Computed values

With r2SCAN+U, we obtain for Mn₂NF (I4̄2d, tetragonal) a cell volume (16 atoms) of 229.6 Å³.
With r2SCAN+rVV10, we obtain for nitronium nitrate (nitric anhydride) (P6₃/mmc, hexagonal) a cell volume (Z = 2) of 158.2 Å³ and a volume per atom of 11.30 Å³.
With HSE06 hybrid DFT, we obtain for Tl₃Na₆SbAs₂O₁₂ (I222, orthorhombic) a cell volume (48 atoms) of 786.1 Å³.
With DFT (PBEsol), we obtain for Cr₃NiAl₄ (P4/mmm, tetragonal) a cell volume (Z = 1) of 104.3 Å³.
Calculations on Co₅Al₄Si (P4/mmm, tetragonal) with r2SCAN meta-GGA yield a cell volume (10 atoms) of 111.3 Å³.
Calculations on Sr₂AuP (R3̄m, rhombohedral) with DFT (PBEsol) yield a cell volume (hexagonal axes, Z = 3) of 362.2 Å³ and a volume per atom of 30.18 Å³.
Calculations on Cd2Ti3O8 (C2/m) with r2SCAN meta-GGA yield a cell volume of 312.5 Å³ and a number of atoms in the cell of 26.
With r2SCAN meta-GGA, we obtain for BaLaSn₂O₆ (Fm3̄m, cubic) a cell volume (40 atoms) of 581.3 Å³.
With r2SCAN meta-GGA, we obtain for Hf₄PtSi₅ (C2/m, monoclinic) a cell volume of 1315 Å³ and a number of atoms in the cell of 80.
With r2SCAN+D4, we obtain for ZrVSi (P4/nmm, tetragonal) a cell volume (Z = 2) of 97.26 Å³.
With DFT-LDA, we obtain for PdNi₃ (Pmmm, orthorhombic) a cell volume (Z = 1) of 44.79 Å³.
Calculations on Mg2Au3Sb (P-3m1) with optPBE-vdW yield a cell volume of 121.2 Å³, a number of atoms in the cell of 6 and a volume per atom of 20.20 Å³.
With DFT (PBEsol), we obtain for ScZrRhCu (F4̄3m, cubic) a cell volume (Z = 4) of 268.1 Å³.
With r2SCAN+U+rVV10, we obtain for V2BrClF4 (P21/m) a cell volume (16 atoms) of 277.3 Å³ and a volume per atom of 17.33 Å³.
Calculations on B2 ScRu (Pm-3m) with r2SCAN meta-GGA yield a cell volume (2 atoms) of 32.58 Å³.
With r2SCAN+rVV10, we obtain for Mg₂Ga₂PN₅ (Cc, monoclinic) a cell volume (160 atoms) of 1765 Å³.